Calculated properties

crystal  space group  system  theory  remark  result  measured
zirconium palladium nitride Zr6PdN  P-1, No. 2  -  r²SCAN  -  real permittivity ε′ at 633 nm 0.30; imaginary part of the dielectric function at 633 nm 22  -
InP/In0.625Al0.375P on InP(001)  -  -  HSE06 + SOC  -  CBO (In0.625Al0.375P − InP) 0.501 eV; VBO (InP − In0.625Al0.375P) 0.0514 eV; computed bandgap of InP 1.38 eV; computed bandgap of In0.625Al0.375P 1.94 eV  -
Ca2BiIrO8  Cmmm  -  HSE06 + SOC  The electrons are so heavy that they may hop rather than move in bands, which the calculation assumes  intrinsic charge-carrier density (n_i, 600 K) 6e+15 cm⁻³; intrinsic charge-carrier density (n_i, 900 K) 5.7e+17 cm⁻³  -
barium hafnium manganese oxide Ba3HfMn2O9  P3m1, No. 156  -  r²SCAN  -  formation energy -2.95 eV atom⁻¹  -
SnGeS3  P21/c  -  r2SCAN+rVV10  -  r.m.s. amplitude of vibration of sulfur parallel to the a axis at 298 K 0.122 Å; r.m.s. amplitude of vibration of sulfur parallel to the b axis at 298 K 0.141 Å; rms displacement of S along c at 298 K 0.114 Å  -
B20 NiSi(1 1 0)  P2_13, No. 198  without spin polarization  r²SCAN  -  workfunction 4.83 eV  NiSi (Pnma): work function 4.82 eV
Mg17CuZn11 intermetallic  Cm, No. 8  -  r²SCAN  -  resistivity–mean free path product along the worst axis 18.1 ×10⁻¹⁶ Ω m²  -
CrLi8 intermetallic  I4/mmm, No. 139  -  PBEsol+DMFT  -  maximum PM-phase persistent d-shell moment 4.801 μ_B; maximum equal-time d-shell moment 4.823 μ_B  -
LaYNi4 intermetallic  F-43m, No. 216  -  r²SCAN  -  compression modulus 117 GPa  -
alpha-As2Te3  C2/m  Sn on As's site, site 4i at 0.29 0 0.86  DD-RSH-CAM  -  zero-phonon line (ZPL) for hole capture at q = -1 0.39 eV; lattice relaxation energy for hole capture by the -1 charge state 0.09 eV; vertical emission energy for radiative hole capture by the -1 state 0.31 eV; full width at half maximum of the emission band at room temperature for hole capture at charge -1 0.16 eV  -
C5H8N4O4  Cc, No. 9  -  r2SCAN+rVV10  -  conduction-band effective mass 4.60 mₑ  -
Ti5Rh6Ge  P2/m  -  r²SCAN  -  C46 21.4 GPa  -